DFT (r2SCAN) predicts that trigonal Ba₉In₃N₂ (#164) has an energy above the ground-state hull of 0.0 meV per atom, a cohesive energy of 3.04 eV/atom, a D(EF) of 0.75 per eV per atom, an unrenormalised electronic heat capacity coefficient of 24.8 mJ/(mol K²) and a D_calc of 4.95 g cm⁻³. DFT (r2SCAN) gives rhombohedral Cu₆Au₈Ga (#148) an energy above the ground-state hull of 90 meV per atom, a cohesive energy of 3.56 eV/atom, a D(EF) of 0.29 per eV per atom, an unrenormalised electronic heat capacity coefficient of 10.1 mJ/(mol K²), a D_calc of 13.86 g cm⁻³ and a DFT+SOC formation energy of 0.009 eV/atom. PBEsol+DMFT predicts that tetragonal Ta₃FeRh₂ (#123) (at the lattice parameters of Hf₃FeRh₂) has a linear specific heat coefficient γ of 33.156 mJ/(mol K²). r²SCAN+rVV10 predicts that tetragonal AgCuCdSnSe₄ (#82) has an energy above the ground-state hull of 24 meV per atom, a cohesive energy of 3.26 eV/atom, a D(EF) of 0.003 per eV per atom, an unrenormalised electronic heat capacity coefficient of 0.056 mJ/(mol K²), a D_calc of 5.78 g cm⁻³ and a DFT+SOC formation energy of -0.397 eV/atom. DFT (r2SCAN) predicts that monoclinic Pd₅P₂ (#15) has an energy above the ground-state hull of 16 meV per atom, a cohesive energy of 4.39 eV/atom, a D(EF) of 0.28 per eV per atom, an unrenormalised electronic heat capacity coefficient of 4.62 mJ/(mol K²) and a D_calc of 9.46 g cm⁻³. PET-OMAD-S (machine-learned potential) gives Pt5Al3 (Cmmm) a lowest zone-center optical phonon frequency (negative if imaginary) of 44.72 cm-1, a mean linear expansion coefficient α at 300 K of 11.22 ppm/°C, a Grüneisen parameter at 300 K of 2.618, a molar heat capacity at constant pressure and 300 K of 191.28 J/(mol K) and a 298.15 K entropy of 279.60 J/(mol K). DFT (r2SCAN) gives triclinic Ag₂F₅ (#2) a vibrational entropy at 50 K of 25.9 J/(mol K), a vibrational entropy at 100 K of 70.7 J/(mol K), a vibrational entropy at 200 K of 147.0 J/(mol K), a vibrational entropy at 298 K of 203.7 J/(mol K), a vibrational entropy at 600 K of 316.4 J/(mol K) and a vibrational entropy at 1000 K of 403.9 J/(mol K). DFT (r2SCAN) gives Au7In2Ga2 (C2/m) an energy above the ground-state hull of 15 meV per atom, a cohesive energy of 3.30 eV/atom, a D(EF) of 0.25 per eV per atom, an unrenormalised electronic heat capacity coefficient of 6.5 mJ/(mol K²), a D_calc of 13.22 g cm⁻³ and a DFT+SOC formation energy of -0.179 eV/atom. DFT (r2SCAN) predicts that monoclinic RhIr₃Ge₄ (#6) has an energy above the ground-state hull of 0.0 meV per atom, a cohesive energy of 5.69 eV/atom, a D(EF) of 0.49 per eV per atom, an unrenormalised electronic heat capacity coefficient of 9.36 mJ/(mol K²), a D_calc of 12.98 g cm⁻³ and a DFT+SOC formation energy of -0.377 eV/atom. DFT (r2SCAN) gives hexagonal ZrRhIn (#189) an energy above the ground-state hull of 28 meV per atom, a cohesive energy of 5.23 eV/atom, a D(EF) of 0.69 per eV per atom, an unrenormalised electronic heat capacity coefficient of 4.92 mJ/(mol K²) and a D_calc of 9.09 g cm⁻³. PBEsol+DMFT predicts that a (001)-oriented surface of monoclinic Ru₂Ir₃Co₂ (#12) (15.6 Å slab) has a linear specific heat coefficient γ of 40.684 mJ/(mol K²). DFT (r2SCAN) gives monoclinic NiIr (#12) an energy above the ground-state hull of 27 meV per atom, a cohesive energy of 5.88 eV/atom, a D(EF) of 1.09 per eV per atom, an unrenormalised electronic heat capacity coefficient of 5.16 mJ/(mol K²), a D_calc of 16.74 g cm⁻³ and a DFT+SOC formation energy of -0.007 eV/atom. PBEsol+DMFT predicts that orthorhombic VIr₅ (#65) has a linear specific heat coefficient γ of 9.516 mJ/(mol K²). r²SCAN+rVV10 gives orthorhombic CsTl₂Br₄ (#63) an energy above the ground-state hull of 83 meV per atom, a cohesive energy of 2.75 eV/atom, a D(EF) of 0.51 per eV per atom, an unrenormalised electronic heat capacity coefficient of 8.47 mJ/(mol K²), a D_calc of 5.65 g cm⁻³ and a DFT+SOC formation energy of -1.079 eV/atom. DFT (r2SCAN) gives tetragonal Y₅IrAg₄ (#123) an energy above the ground-state hull of 23 meV per atom, a cohesive energy of 4.36 eV/atom, a D(EF) of 0.67 per eV per atom, an unrenormalised electronic heat capacity coefficient of 15.7 mJ/(mol K²), a D_calc of 7.72 g cm⁻³ and a DFT+SOC formation energy of -0.432 eV/atom. DFT (r2SCAN) predicts that HoSe2 (P4/nmm) has an energy above the ground-state hull of 49 meV per atom, a D(EF) of 0.13 per eV per atom, an unrenormalised electronic heat capacity coefficient of 0.93 mJ/(mol K²) and a D_calc of 7.94 g cm⁻³.